Computed values

At the r2SCAN meta-GGA level, TiIn₂ (Cmmm) shows a reflectivity (450 nm) of 50 %, a reflectivity (550 nm) of 51 %, a reflectivity (633 nm) of 53 % and a reflectivity (650 nm) of 54 %.

According to HSE06 hybrid DFT, Zr₂NiSn (P2₁/m) has a density of states N(E) averaged over approximately EF ± 0.2 eV of 0.628 states/eV per atom.

According to r2SCAN meta-GGA, Am₂O₂Br (C2/m) has a NN Am–O separation of 2.27 Å and a NN Am–Br separation of 3.30 Å.

At the r2SCAN+U+rVV10 level, Tl₃VCl₆ (P2₁/c) shows a DOS-weighted average of E − E_VBM over occupied Cl 3p states of -2.51 eV.